We ran mBEEF on Ni7Rh3 (C2/m) and found that its total spin moment is 8.30 μB/formula unit.
We ran r²SCAN on CMn6NZn2 (P4/mmm) (remark: the magnetic order is undecided) and found that its total spin moment is 5.83 μB/formula unit.
We ran PBEsol+D3 on Ag2CeGa (Fm-3m) and found that its total spin moment is 0.48 μB/formula unit.
When As4Ba3Li4 (Immm) is calculated with r²SCAN, the total spin moment is 0.00 μB/formula unit.
We ran r²SCAN on AuCoNi2Sc4 (R-3m) and found that its total spin moment is 0.00 μB/formula unit.
When CrInF6 (R-3) is calculated with RS-DDH, the total spin moment is 3.00 μB/formula unit.
We ran r²SCAN on B2SSe (R3m) and found that its total spin moment is 0.00 μB/formula unit.
When MoSnSe4 (Imm2) is calculated with MS0 (remark: another spin order may be lower), the total spin moment is 1.54 μB/formula unit.
When O3-type sodium chromium disulfide (R-3m) is calculated with BLYP, the total spin moment is 3.0 μB/formula unit.
We ran HSE06 on CrCuPd6 (P4/mmm) (remark: not the ground state) and found that its total spin moment is 2.17 μB/formula unit.
When CdAlSbTe (R3m) is calculated with r2SCANh, the total spin moment is 0.00 μB/formula unit.
We ran r²SCAN on As3Sc4 (I-43d) and found that its total spin moment is 2.56 μB/formula unit.
When BaCl2Ga2Ge2Mg3O10 (P21/m) is calculated with HSE06, the total spin moment is 0.00 μB/formula unit.
When NbCr4C5 (R-3m) is calculated with rev-vdW-DF2 (remark: another spin order may be lower), the total spin moment is 4.57 μB/formula unit.
We ran r²SCAN on SiV2W (Ama2) and found that its total spin moment is 0.00 μB/formula unit.
When CaRuO4 (I41/amd) is calculated with mBEEF, the total spin moment is 0.00 μB/formula unit.